First-principles data

When MnNi2SnN (space group P4/mmm) is calculated with DFT-PBEsol, the mean density of states in a window of roughly ±0.4 eV centred on EF is 0.520 states/eV per atom, the spin polarization ratio near the Fermi energy is 32.09 %, the maximum phonon frequency at Γ (simulation cell) is 638.1 1/cm and the maximum site-projected spin moment is 2.074 μB. We ran r2SCAN with spin–orbit coupling on mobile holes (h⁺) in PbReO4Cl (space group No. 31) and found that its peak relaxation-time-normalized power factor at 300 K is 8.1 ×10¹⁰ W/(m K² s), its peak relaxation-time-normalized power factor at 600 K is 12 ×10¹⁰ W/(m K² s) and its peak relaxation-time-normalized power factor at 900 K is 14 ×10¹⁰ W/(m K² s). When La2AuAl (space group No. 11) is calculated with DFT-r2SCAN, the free-carrier plasma frequency is 2.34 eV, the RMS Fermi velocity is 3.04 ×10⁵ m/s, the product of electrical resistivity ρ and carrier mean free path λ is 30.5 ×10⁻¹⁶ Ω m², the ωp,min is 2.07 eV, the largest principal plasma frequency is 2.66 eV and the resistivity × MFP along the best axis is 25.1 ×10⁻¹⁶ Ω m². When Mg5Ni2O8 (space group No. 139) is calculated with r2SCAN+U, the compression modulus is 151 GPa. When Rb2KIrCl6 (space group P-3m1) is calculated with r2SCAN+rVV10, the E_coh with spin-orbit coupling is 3.41 eV/atom. When KAlGeO4 (space group P21) is calculated with DFT-HSE06, the calculated min. direct gap is 4.91 eV and the calculated band-gap energy (incl. SOC) is 4.91 eV. When CdAlBiTe (space group Pmn21) is calculated with DFT-r2SCAN, the mass per unit volume is 5.90 g/cm^3, the formation energy with respect to competing phases is -1 meV atom⁻¹ and the cohesive energy Ec is 2.59 eV/atom. When InAlSb2 (space group No. 160) is calculated with r2SCAN and r2SCAN+rVV10 (remark: signs depend on the cell's orientation), the electronic EO coefficient r33^el is -4.85 pm/V, the electronic EO coefficient r22^el is 3.21 pm/V, the electronic EO coefficient r51^el is 1.89 pm/V and the electronic EO coefficient r13^el is 1.90 pm/V. When P2O5 (phosphorus(V) oxide) (space group No. 43) is calculated with DFT-r2SCAN, the highest phonon frequency ω_max is 1410 1/cm, the zone-center wavenumber νLO of the highest longitudinal mode is 1410 1/cm, the phonon band centre is 569 1/cm, the Debye temperature from the first moment of the phonon density of states is 1091 K, the maximum phonon gap is 176 1/cm and the ZPE is 105.8 meV atom⁻¹. As measured, P2O5 (amorphous) has a Debye temperature of 307 K (from elastic constants). When Gd2GeO5 (space group No. 15) (T/K = 600) is calculated with DFT-r2SCAN, the cubic anharmonicity of the forces at classical thermal amplitudes as a percentage of the harmonic term is 22, the 4ph percentage of the scattering rate of heat-carrying modes is 20 and the coherence contribution to lattice thermal conductivity in percent is 37. We ran TASK on BeCdSi2As4 (space group I-4) (-1.5% uniaxial strain along [001]) and found that its calculated minimum direct energy gap is 2.004 eV. We ran DFT-PBEsol on CaAg2SnTe4 (space group No. 121) and found that its hole eff. mass (directional harmonic avg.) is 0.238 m_0. When ScPdAg (space group I4mm) is calculated with SCAN, the V/N is 17 Å3/atom. When BaTiAs2O8 (space group No. 147) is calculated with HSE06+BSE, the binding energy of the lowest zero-momentum exciton is 0.983 eV, the EX (lowest bright state) is 3.756 eV, the onset energy of strong light absorption (abs. coeff. 10/μm) is 3.902 eV, the reflectivity at 589 nm is 12.33 % and the index of refraction at 589 nm is 2.082. When Pb3CdI8 (space group No. 166) is calculated with r2SCAN+rVV10, the ΔEf is -0.7 eV/atom. We ran r2SCAN+rVV10 on C26H31NO3 (space group No. 1) and found that its second-order elastic constant C44 is 4.9 GPa, its second-order elastic constant C55 is 5.9 GPa, its second-order elastic constant C66 is 4.4 GPa, its second-order elastic constant C14 is -0.7 GPa, its second-order elastic constant C15 is 0.6 GPa and its second-order elastic constant C16 is -1.2 GPa. When BaLaS2F (space group No. 129) is calculated with r2SCAN+rVV10, the ab-plane effective electron mass is 0.34 m_0. We ran DFT-r2SCAN on KCa2Ni2Ru4P6 (space group No. 139) and found that its ΔEf is -0.9 eV/atom. We ran DFT-HSE06 on KBaGaO3 (space group No. 12) and found that its V/N is 20 Å3/atom. We ran DFT-r2SCAN on MnPt3Al2 (space group No. 74) and found that its V/N is 14 Å3/atom. We ran rVV10 on C4H3N3 (space group No. 7) and found that its lowest zone-center optical phonon frequency (negative if imaginary) is 67.62 1/cm. When HfRhIrCu (space group No. 47) is calculated with DFT-r2SCAN, the electron occupation of the 5d subshell per hafnium atom is 3.0, the Hf 5d-band center vs. EF (occupied states) is -3.17 eV, the electron occupation of the 4d subshell per rhodium atom is 8.4, the Rh 4d-band center vs. EF (occupied states) is -2.48 eV, the electron occupation of the 5d subshell per iridium atom is 8.1 and the Ir 5d-band center vs. EF (occupied states) is -2.65 eV. We ran DFT-r2SCAN on BaZnGa2Ge (space group No. 119) and found that its ΔEf is -0.4 eV/atom. We ran DFT-PBEsol on Na_Ti (3-fold site) in α-titanium aluminium carbide 312 (substituted fraction x = 1/24) and found that its substitutional energy is 5.0 eV. When Na2W2O7 (disodium ditungstate) (space group No. 64) is calculated with DFT-r2SCAN, the calculated energy gap is 4.3 eV. When HgCd2Te2Se (space group No. 36) is calculated with r2SCAN+rVV10 and r2SCAN, the second-order elastic constant C11 is 63.8 GPa, the second-order elastic constant C12 is 38.7 GPa, the second-order elastic constant C13 is 32.1 GPa, the second-order elastic constant C22 is 63.6 GPa, the second-order elastic constant C23 is 32.7 GPa and the second-order elastic constant C33 is 76.1 GPa. When CaZn2(BO3)2 (space group P-3) is calculated with r2SCAN+rVV10 and r2SCAN, the electron Fröhlich coupling constant is 2.99, the conduction-band polaron binding energy is 153 meV, the electron-polaron mass m_pol is 1.1 m_0, the Fröhlich polaron coupling constant for holes is 9.27 and the mean longitudinal optical phonon energy is 49 meV. When SrTa6O16 (space group No. 38) is calculated with r2SCANh, the magnetic moment is 0.0 Bohr magnetons per atom. When Mn5Si3-type Zr5Si3 (space group P63/mcm) is calculated with DFT-r2SCAN, the interband contribution to ε2 at 3 eV is 13 and the interband contribution to ε2 at 5 eV is 10. We ran DFT-r2SCAN on CaFe2Al9 (space group No. 191) and found that its average interband ε₂ between 800 and 2500 nm is 26. We ran HSEsol on RbAlO2 (rubidium aluminate) (space group No. 122) and found that its calculated energy gap is 5.7 eV. When monoclinic thallium indium sulfide (nonmagnetic calculation) is calculated with r2SCAN+rVV10, the ΔEf is -0.7 eV/atom.